First-principles data

Calculations on a neutral oxygen-site vacancy in rhombohedral O12 Rh2 S3 in R3̄ (at (0.1, 0.53, 0.37), Wyckoff 18f, μ_O at the O-rich limit) with r2SCAN yield a defect formation energy without geometry optimisation of 3.32 eV and a total magnetic moment change ΔM of 0.0 μB.
Calculations on a neutral As vacancy in wurtzite InAs in P63mc (As-rich) with r2SCAN+rVV10 yield a defect formation energy without geometry optimisation of 2.74 eV.
Calculations on a neutral scandium-site vacancy in tetragonal Y₄ScRu₅ intermetallic in P4/mmm (Sc-rich) with r2SCAN (remark: ends as Ru on Sc's site beside a vacancy of Ru) yield a defect formation energy without geometry optimisation of 5.63 eV and a total magnetic moment change ΔM of 0.0 μB.
Calculations on a neutral nitrogen-site vacancy in tetragonal aluminum titanium nitride AlTiN₂ in P4/mmm (1b lattice site, (x, y, z) = (0, 0, 0.5), N-rich chemical potential limit) with r2SCAN yield a defect formation energy without geometry optimisation of 3.43 eV and a total magnetic moment change ΔM of 0.0 μB.
Calculations on a neutral oxygen-site vacancy in monoclinic strontium niobium oxide SrNb₂O₆ in P2₁/c (Wyckoff 4e, x = 0.25, y = 0.03, z = 0.65, oxygen-rich growth conditions) with r2SCAN yield a defect formation energy without geometry optimisation of 6.55 eV.
Calculations on a neutral Ta vacancy in BaTa2O6 in Pbam (Ta-rich) with r2SCAN yield a defect formation energy without geometry optimisation of 19.85 eV and a total magnetic moment change ΔM of 1 μB.
Calculations on a neutral carbon-site vacancy in orthorhombic scandium nickel carbide Sc₃NiC₄ in Immm (C-rich) with r2SCAN yield a defect formation energy without geometry optimisation of 1.98 eV and a total magnetic moment change ΔM of 0.0 μB.
Calculations on a neutral Ge vacancy in TaFeGe in Pnma (Ge-rich) with r2SCAN yield a defect formation energy without geometry optimisation of 3.10 eV.
With r2SCAN, we obtain for a neutral oxygen-site vacancy in zircon (ZrSiO₄) (O-rich) a defect formation energy without geometry optimisation of 6.43 eV and a total magnetic moment change ΔM of 0.0 μB.
With r2SCAN, we obtain for a neutral Ba vacancy in Ba2Mg12Al5 in R-3m (Ba-rich) a defect formation energy without geometry optimisation of 2.95 eV.
With r2SCAN, we obtain for a neutral germanium vacancy in type-II clathrate Ge (96g (0.07, 0.07, 0.37), germanium-rich growth) a defect formation energy without geometry optimisation of 3.76 eV.
With r2SCAN+rVV10, we obtain for a neutral silicon-site vacancy in monoclinic As2 La4 Se1 Si1 in P2/m (Si-rich) a defect formation energy without geometry optimisation of 1.63 eV.
Calculations on a neutral rhodium-site vacancy in orthorhombic Mg₅MnRh₆ intermetallic in Cmmm (Wyckoff 8n, x = 0, y = 0.16, z = 0.25, rhodium-rich growth) with r2SCAN yield a defect formation energy without geometry optimisation of 1.41 eV and a total magnetic moment change ΔM of 0.1 μB.
With r2SCAN+rVV10, we obtain for a neutral selenium-site vacancy in cubic ordered CdTe₀.₂₅Se₀.₇₅ in P4̄3m (Se-rich) a defect formation energy without geometry optimisation of 3.72 eV and a total magnetic moment change ΔM of 0.0 μB.
With r2SCAN+rVV10, we obtain for a neutral oxygen-site vacancy in monoclinic O8 P2 W1 in C2/m (Wyckoff 4i, x = 0.24, y = 0, z = 0.88, oxygen-rich growth) a defect formation energy without geometry optimisation of 3.92 eV and a total magnetic moment change ΔM of 0.0 μB.
Calculations on a neutral silicon-site vacancy in orthorhombic zirconium copper silicide ZrCuSi in Pnma (Si-rich) with r2SCAN yield a defect formation energy without geometry optimisation of 3.56 eV and a total magnetic moment change ΔM of 0.0 μB.
Calculations on a neutral Te vacancy in trigonal Te in P3121 (Te-rich) with r2SCAN+rVV10 yield a defect formation energy without geometry optimisation of 1.38 eV and a total magnetic moment change ΔM of 0.0 μB.
Calculations on a neutral nitrogen-site vacancy in orthorhombic titanium vanadium nitride Ti₃VN₄ in Cmmm (Wyck. 4h, x/a = 0.25, y/b = 0, z/c = 0.5, N-rich chemical potentials) with r2SCAN yield a defect formation energy without geometry optimisation of 3.12 eV and a total magnetic moment change ΔM of 0.0 μB.
Calculations on a neutral ruthenium-site vacancy in cubic strontium ruthenium antimonide SrRu₄Sb₁₂ in Im3̄ (Ru-rich) with r2SCAN yield a defect formation energy without geometry optimisation of 1.97 eV and a total magnetic moment change ΔM of 0.0 μB.
Calculations on a neutral W vacancy in CuWO4 in P-1 (W-rich) with r2SCAN yield a defect formation energy without geometry optimisation of 16.96 eV and a total magnetic moment change ΔM of 0.0 μB.
Calculations on a neutral magnesium-site vacancy in wurtzite-stannite Cu₂MgSiS₄ (Mg-rich) with r2SCAN yield a defect formation energy without geometry optimisation of 4.00 eV and a total magnetic moment change ΔM of 0.0 μB.
Calculations on a neutral oxygen-site vacancy in triclinic N2 O1 Zr2 in P1 (Wyckoff 1a, (x, y, z) = (0.99, 0.55, 0.75), O-rich chemical potentials) with r2SCAN yield a defect formation energy without geometry optimisation of 6.41 eV and a total magnetic moment change ΔM of 0.0 μB.
With r2SCAN, we obtain for a neutral lutetium-site vacancy in LuAG (Lu₃Al₅O₁₂) (Lu-rich) a defect formation energy without geometry optimisation of 15.78 eV and a total magnetic moment change ΔM of 3 μB.
Calculations on a neutral O vacancy in Y2Mo4O15 in P21/c (site 4e at 0.05 0.03 0.29, O-rich) with r2SCAN yield a defect formation energy without geometry optimisation of 5.29 eV and a total magnetic moment change ΔM of 0.0 μB.
Calculations on a neutral Fe vacancy in LaFe4Sb12 in Im-3 (Fe-rich) with r2SCAN yield a defect formation energy without geometry optimisation of 1.31 eV and a total magnetic moment change ΔM of 0.9 μB.
Calculations on a neutral zinc-site vacancy in monoclinic Ag1 O4 P1 Zn1 in P2₁/c (Zn-rich) with r2SCAN (remark: ends as Ag on Zn's site beside a vacancy of Ag) yield a defect formation energy without geometry optimisation of 6.71 eV.
With r2SCAN+rVV10, we obtain for a neutral sulfur-site vacancy in monoclinic ordered La₃PSe₁.₅S₀.₅ in C2/m (S-rich) a defect formation energy without geometry optimisation of 5.66 eV.
With r2SCAN, we obtain for a neutral silver-site vacancy in orthorhombic silver chromium titanium sulfide AgCrTiS₄ in I2₁2₁2₁ (Ag-rich) a defect formation energy without geometry optimisation of 0.93 eV.
With r2SCAN, we obtain for a neutral N vacancy in La3Ge6N11 in P4bm (site 2b at 0.5 0 0.11, N-rich) a defect formation energy without geometry optimisation of 1.84 eV and a total magnetic moment change ΔM of 1 μB.
With r2SCAN, we obtain for a neutral nitrogen-site vacancy in rhombohedral Ag3 N1 O3 Se1 in R3c (N-rich) a defect formation energy without geometry optimisation of -0.12 eV and a total magnetic moment change ΔM of 1 μB.
With r2SCAN+rVV10, we obtain for a neutral Hg vacancy in Cu2HgSnTe4 in I-42m (Hg-rich) a defect formation energy without geometry optimisation of 1.18 eV and a total magnetic moment change ΔM of 0.0 μB.
Calculations on a neutral silver-site vacancy in tetragonal Li₄LaAg₅ intermetallic in P4/mmm (Wyck. 2h, x/a = 0.5, y/b = 0.5, z/c = 0.32, Ag-rich chemical potentials) with r2SCAN (remark: Another defect let the crystal relax to a form that is 5 meV per atom lower, so the crystal may be unstable, though in a metal so small a gain may come from the sampling of k-points) yield a defect formation energy without geometry optimisation of 0.77 eV and a total magnetic moment change ΔM of 0.0 μB.